DFT results

| compound | space group | case | theory | remark | result |
|---|---|---|---|---|---|
| IrSnS | P2₁/c | - | GGA-PBEsol | doubtful | hole eff. mass (directional harmonic avg.) 0.360 m0 |
| Ge₂N₂O | Cmc2₁ | strained +2.25% in shear between [100] and [010] | GGA-PBEsol | - | hole eff. mass (directional harmonic avg.) 1.469 m0; E(ε) − E(0) 0.908 meV per atom; shear stress σs 0.914 GPa |
| Pt₂AgS₃ | P-3m1 | - | LMBJ | - | hole eff. mass (directional harmonic avg.) 0.876 m0 |
| Nb₂SbO₇F | Cmmm | -3% (001) biaxial strain | GGA-PBEsol | - | hole eff. mass (directional harmonic avg.) 2.093 m0; E(ε) − E(0) 44.50 meV per atom; ⟨σ∥⟩ (tension positive) -20.94 GPa |
| AlGa3Sb3P | R3m | - | TASK | - | hole eff. mass (directional harmonic avg.) 0.152 m0 |
| SbAsTe₂Se | Cm | - | rVV10 | doubtful: the gap is so narrow that the bands may be inverted | hole eff. mass (directional harmonic avg.) 0.192 m0 |
| crystalline borazine (BNH₂) | - | - | r2SCAN+D4 | - | hole eff. mass (directional harmonic avg.) 4.979 m0 |
| Cd₄SnSiO₈ | P3m1 | - | BLYP+D3 | - | hole eff. mass (directional harmonic avg.) 1.639 m0 |
| MgHgZnTe₃ | Cm | - | r²SCAN | - | hole eff. mass (directional harmonic avg.) 0.249 m0 |
| BaSr₂O₃ | Immm | - | MS1 | doubtful | hole eff. mass (directional harmonic avg.) 1.412 m0 |
| Zn₂SeTe | I-42d | - | revTPSS | - | hole eff. mass (directional harmonic avg.) 0.257 m0 |
| Al₂PNbO₈ | Cmmm | - | GGA-PBEsol | - | hole eff. mass (directional harmonic avg.) 1.845 m0; Voigt–Reuss–Hill shear modulus 142.0 GPa; VRH-averaged elastic modulus E 354.6 GPa; ν (Hill average) 0.249; polycrystalline longitudinal sound velocity 9.578 km/s |